Simulation summary

r2SCAN+rVV10 gives Rb<sub>3</sub>PO<sub>2</sub>S<sub>2</sub> in Pnma a cell volume V of 789.8 Å³ and a number of formula units Z of 4.
r2SCAN+U gives Ni<sub>2</sub>WO<sub>6</sub> in P-3 a cell volume V of 473.4 Å³ and a number of atoms in the cell of 36.
r2SCAN predicts that SrCa<sub>5</sub>Au<sub>6</sub> in Cmmm has a cell volume V (Z = 2) of 579.1 Å³.
r2SCAN predicts that LaAuOSe in P4/nmm has a cell volume V of 158.9 Å³, a number of formula units Z of 2 and a volume per atom of 19.86 Å³.
optB88-vdW gives Zn<sub>2</sub>ScPN<sub>4</sub> in I-4 a cell volume V of 186.4 Å³ and a number of atoms in the cell of 16.
vdW-DF-cx predicts that ordered Hg<sub>0.8</sub>Zn<sub>0.2</sub>S in I-4m2 has a cell volume V of 480.3 Å³ and a number of atoms in the cell of 20.
HSEsol predicts that Sr<sub>3</sub>Ca<sub>2</sub>YAlSn<sub>5</sub>O<sub>18</sub> in P2<sub>1</sub>/m has a cell volume V (Z = 2) of 718.8 Å³ and a volume per atom of 11.98 Å³.
r2SCAN+rVV10 predicts that LuAlN2 in P3m1 has a cell volume V of 49.08 Å³ and a number of atoms in the cell of 4.